First-principles data

PBEsol predicts that NbScCN (P6̄m2) has a volume of the conventional unit cell (8 atoms) of 88.52 Å³.
r2SCAN gives Pd₃Cs (R3̄) a volume of the conventional unit cell (hexagonal axes, 24 atoms) of 675.4 Å³ and a volume per atom of 28.14 Å³.
r2SCAN predicts that Al₆Au₂Pd (Immm) has a volume of the conventional unit cell of 320.4 Å³ and a number of formula units Z of 2.
PET-OMat-S (machine-learned potential) gives MgCd2SSe2 (P3m1) a volume of the conventional unit cell (Z = 1) of 130.9 Å³ and a volume per atom of 21.82 Å³.
SevenNet-l3i5 (machine-learned potential) predicts that Hf3Zn (Pmm2) has a volume of the conventional unit cell of 82.11 Å³, a number of atoms in the cell of 4 and a volume per atom of 20.53 Å³.
PET-OMat-S (machine-learned potential) gives CrMn2Ni (Fm-3m) a volume of the conventional unit cell (16 atoms) of 197.1 Å³.
PBE gives cadmium sulfide (Pm3̄n) a volume of the conventional unit cell of 386.0 Å³ and a number of formula units Z of 6.
r2SCAN gives ordered Zn₂In₀.₇₅Ga₁.₂₅O₅ (R3m) a volume of the conventional unit cell (hexagonal axes, 108 atoms) of 1248 Å³ and a volume per atom of 11.56 Å³.
BEEF-vdW gives Ru₇Ta (P6̄m2) a volume of the conventional unit cell (8 atoms) of 115.7 Å³ and a volume per atom of 14.46 Å³.
r2SCAN predicts that V₂CuSe₄ (Fd3̄m) has a volume of the conventional unit cell (56 atoms) of 1127 Å³.
PBE+U gives V₂Cr₂Cu₂O₁₁ (C2/m) a volume of the conventional unit cell of 413.1 Å³ and a number of atoms in the cell of 34.
MACE-MPA-0+D3(BJ) (machine-learned potential) predicts that NbTiI₈ (C2) has a volume of the conventional unit cell of 732.8 Å³ and a number of atoms in the cell of 20.
r2SCAN+U predicts that FeMgO₂ (C2/c) has a volume of the conventional unit cell of 313.6 Å³ and a number of atoms in the cell of 32.
PBE+D3(BJ) gives SnSeTe (P6̄m2) a volume of the conventional unit cell (6 atoms) of 164.0 Å³.
r2SCAN gives ZrTiInAl (P4mm) a volume of the conventional unit cell of 76.12 Å³, a number of formula units Z of 1 and a volume per atom of 19.03 Å³.
r2SCAN predicts that TiPuCaO₆ (P3̄1c) has a volume of the conventional unit cell (Z = 2) of 243.7 Å³.
r2SCAN predicts that Pd₂Rh₂Ca₃As₄ (P3̄m1) has a volume of the conventional unit cell (Z = 1) of 226.4 Å³.
MS-B86bl predicts that Ti2NbAl5 (Pmm2) has a volume of the conventional unit cell (Z = 1) of 129.2 Å³.
r2SCAN predicts that Bi₂Y₆CsTe₅ (P3m1) has a volume of the conventional unit cell of 459.3 Å³ and a number of formula units Z of 1.
HSE06+D3(BJ) gives TiV₂S₅Te (P3m1) a volume of the conventional unit cell of 161.9 Å³, a number of atoms in the cell of 9 and a volume per atom of 17.99 Å³.
r2SCAN gives CdNa₂GeSe₄ (I4̄2m) a volume of the conventional unit cell (Z = 2) of 390.5 Å³.
r2SCAN predicts that TaW2Mo8 (C2/m) has a volume of the conventional unit cell of 349.1 Å³ and a number of formula units Z of 2.
PBEsol predicts that Cd₃S₂Te (C2/m) has a volume of the conventional unit cell (24 atoms) of 534.8 Å³.
RPBE predicts that Yb₃K₆P₅S₂₀ (C2/c) has a volume of the conventional unit cell of 8720 Å³, a number of formula units Z of 8 and a volume per atom of 32.06 Å³.